Simulation summary

Formula; Space group; Case; Functional; Remark; Result
3R-AgGaO2; -; Nd incorporated on the Ag sublattice; r2SCAN with HSE06 band edges; "further charges may be stable; 4f levels left out"; "transition level above valence band (+2/+1) 1.84 eV; transition level below conduction band (+2/+1) 0.18 eV; transition level above valence band (+1/0) 1.98 eV; transition level below conduction band (+1/0) 0.04 eV"
Sr2Bi2O2S3; C2/m; Pb on Bi's site; hybrid DFT (HSE06); further charges may be stable; "transition level above valence band (+1/-1) 0.09 eV; transition level below conduction band (+1/-1) 1.99 eV"
GeSiS4; I-4; vacant Si site (VSi); hybrid DFT (HSE06); further charges may be stable; "transition level above valence band (+2/0) 0.92 eV; transition level below conduction band (+2/0) 2.66 eV; transition level above valence band (0/-2) 2.67 eV; transition level below conduction band (0/-2) 0.91 eV"
Al2AsP; P-4m2; C atom occupying an As lattice site (CAs); hybrid DFT (HSE06); -; "transition level above valence band (0/-1) 0.07 eV; transition level below conduction band (0/-1) 1.85 eV"